Crystal; Symmetry; Method; Result
hexagonal SnIn2; P63/mmc, No. 194; TM; conventional cell volume (Z = 2) 152.7 Å³
monoclinic Ti3Cr5Li4O16; Cm, No. 8; r²SCAN+U; "unit-cell volume 552.7 Å³; number of atoms in the cell 56"
orthorhombic Ga2CaSe2Te2; Cccm, No. 66; DFT (r2SCAN); unit cell volume (Z = 4) 808.5 Å³
Li7O3; P2/m; DFT (r2SCAN); "unit cell volume 762.4 Å³; number of formula units Z 8"
orthorhombic Mo5Ti; Cmmm, No. 65; vdW-DF3-opt2; "volume of the unit cell 185.4 Å³; number of atoms in the cell 12; volume per atom 15.45 Å³"
rhombohedral MnMoV3Ti3; R-3, No. 148; DFT (PBEsol); cell volume (hexagonal axes, Z = 6) 679.5 Å³
monoclinic Cd2Hg2Se3Te; Pm, No. 6; DFT (r2SCAN); "cell volume V 245.9 Å³; number of atoms in the cell 8"
tetragonal HfZrSr2O6; P4/mmm, No. 123; DFT (PBEsol); "cell volume 139.3 Å³; number of formula units Z 1"
tetragonal Ag3Pd; I4/mmm, No. 139; EAM (force field); conventional cell volume (8 atoms) 130.7 Å³
monoclinic BeAlSiO5H; P21/c, No. 14; PBE0; "cell volume 312.1 Å³; number of formula units Z 4; volume per atom 8.670 Å³"
rhombohedral HfCaNP; R3m, No. 160; PET-OMat-S (machine-learned potential); cell volume (hexagonal axes, Z = 3) 199.9 Å³
BaPt4In6; I-42m; DFT (PBEsol); "unit-cell volume 495.3 Å³; number of formula units Z 2; volume per atom 22.51 Å³"